Calculated properties

compound & space group & functional & remark & result \\
\hline
monoclinic Sn$_3$Te$_4$ & C2/m & vdW-DF2 & doubtful: it relaxed to a cell whose proportions differ from the given one's by over 8% & unit cell volume (14 atoms) 535.0 Å³ \\
hexagonal K$_2$SO$_4$ & P6$_3$mc & r²SCAN & - & conventional cell volume 235.5 Å³; number of formula units Z 2; volume per atom 16.82 Å³ \\
tetragonal In$_2$GaP$_2$Sb & I$\bar{4}$m2 & r²SCAN & - & volume of the conventional unit cell (12 atoms) 319.0 Å³ \\
tetragonal ordered Mo$_2$Si$_{0.5}$Ge$_{0.5}$ & I422 & HSE06 & - & cell volume (12 atoms) 175.9 Å³ \\
hexagonal YBr$_3$ & P6$_3$/mmc & r2SCAN+rVV10 & - & cell volume V (8 atoms) 300.8 Å³; volume per atom 37.60 Å³ \\
orthorhombic MoNbS$_4$ & Pmma & r2SCAN+D3(BJ) & - & cell volume 224.4 Å³; number of formula units Z 2 \\
TaSi4C5 & P3m1 & HSE06 & - & volume of the conventional unit cell 110.9 Å³; number of formula units Z 1 \\
monoclinic K$_2$MoO$_4$ & C2/m & r²SCAN & - & unit cell volume (28 atoms) 506.2 Å³ \\
monoclinic Cd$_3$Sc$_3$P$_3$SeS$_2$ & Cm & HSE06 & - & unit cell volume (24 atoms) 628.8 Å³ \\
TiFePd2 & I4/mmm & HSE06 & - & unit cell volume (Z = 2) 116.7 Å³ \\
monoclinic Na$_3$Sm$_2$(BO$_3$)$_3$ & Cm & r²SCAN & - & volume of the unit cell 784.7 Å³; number of formula units Z 4 \\
rhombohedral ordered In$_{0.25}$Ga$_{0.75}$P$_{0.75}$As$_{0.25}$ & R3m & r²SCAN & - & volume of the conventional unit cell (hexagonal axes, 24 atoms) 532.2 Å³ \\
Ti6GaSn2 & P-62m & OFR2 & - & unit cell volume (Z = 1) 160.6 Å³ \\
rhombohedral ordered In$_{0.25}$Ga$_{0.25}$Al$_{0.5}$P & R3m & SevenNet-0 (machine-learned potential) & - & unit cell volume (hexagonal axes, 24 atoms) 530.9 Å³; volume per atom 22.12 Å³ \\
orthorhombic Mg$_2$IrO$_4$ & C222$_1$ & r²SCAN & - & volume of the unit cell 612.1 Å³; number of formula units Z 8 \\
K2SrMgBi2 & P-4m2 & MACE-MPA-0 (machine-learned potential) & - & unit cell volume 235.2 Å³; number of atoms in the cell 6 \\
triclinic ordered In$_{1.5}$Ga$_{0.5}$SSe$_2$ & P1 & SevenNet-0+D3(BJ) (machine-learned potential) & - & unit-cell volume (10 atoms) 263.8 Å³; volume per atom 26.38 Å³ \\
Li2HgBr4 & I-4 & LDA & - & volume of the conventional unit cell 367.3 Å³; number of atoms in the cell 14; volume per atom 26.24 Å³ \\
monoclinic MgZn$_3$Hg$_2$S$_2$Se$_4$ & Cm & PET-OMat-S+D3(BJ) (machine-learned potential) & - & volume of the unit cell (24 atoms) 578.3 Å³ \\
CdAs2 & P43212 & r2SCAN-L & - & volume of the conventional unit cell (24 atoms) 668.9 Å³; volume per atom 27.87 Å³ \\
Ni2CuAl & Pmmm & LDA & - & volume of the unit cell (4 atoms) 43.39 Å³ \\
RhPt5Cu4 & P4/mmm & HSE06 & - & unit cell volume (Z = 1) 137.6 Å³ \\
monoclinic CsHI$_2$ & C2/c & rVV10 & - & unit cell volume 708.1 Å³; number of atoms in the cell 16 \\
Cd31MoTe24Se8 & Cmm2 & r2SCAN+rVV10 & - & cell volume (Z = 2) 4202 Å³; volume per atom 32.83 Å³ \\
tetragonal Sr$_2$TeO$_5$ & I$\bar{4}$ & r²SCAN & - & cell volume (Z = 8) 1041 Å³ \\
orthorhombic YF$_3$ & Pnma & HSEsol & - & unit cell volume (Z = 4) 186.4 Å³ \\
rhombohedral La$_2$Ru$_3$Pt & R$\bar{3}$m & SevenNet-l3i5 (machine-learned potential) & - & cell volume (hexagonal axes, 18 atoms) 353.4 Å³ \\
monoclinic TaNbSb$_2$O$_{10}$ & Pm & GGA-PBE & - & unit cell volume 198.1 Å³; number of formula units Z 1 \\
orthorhombic SrPbNi$_4$O$_6$ & Cmmm & GGA-PBE & - & volume of the conventional unit cell (Z = 2) 331.3 Å³ \\
trigonal Ta$_3$Mo$_3$Al$_2$C$_4$ & P$\bar{3}$m1 & HISS & - & volume of the unit cell 150.4 Å³; number of formula units Z 1 \\
CrMn2Co & Fm-3m & GGA-PBEsol & doubtful & unit cell volume 178.7 Å³; number of formula units Z 4 \\
trigonal Ti$_3$VSe$_3$Te$_5$ & P3m1 & r2SCAN+rVV10 & - & cell volume V (12 atoms) 307.2 Å³ \\